Computed values

| Compound | Symmetry | Theory | Remark | Result |
|---|---|---|---|---|
| Ag1 Co1 Cu6 | P2/m | GGA-PBEsol | - | unit cell volume (Z = 1) 95.48 Å³ |
| Al1 O6 Pt1 Sr2 | P-1 | r²SCAN | - | unit cell volume 115.2 Å³; number of atoms in the cell 10; volume per atom 11.52 Å³ |
| Ag1 Co1 Cu2 | P2/m | MACE-MPA-0 (machine-learned potential) | - | unit cell volume 53.58 Å³; number of atoms in the cell 4 |
| Ba1 Mn1 O6 Os1 | P312 | r²SCAN | doubtful | unit cell volume 129.7 Å³; number of atoms in the cell 9; volume per atom 14.41 Å³ |
| N1 Zr4 | Cmce | r²SCAN | - | unit cell volume 390.6 Å³; number of atoms in the cell 20; volume per atom 19.53 Å³ |
| C1 Nb1 W1 | Pmn21 | GGA-PBEsol | - | unit cell volume (6 atoms) 77.47 Å³ |
| Ac1 B6 | Pm-3m | r²SCAN | - | unit cell volume (Z = 1) 74.27 Å³ |
| Sc3Ir2In3 | P-62m | MS2 | - | unit cell volume 156.2 Å³; number of formula units Z 1; volume per atom 19.53 Å³ |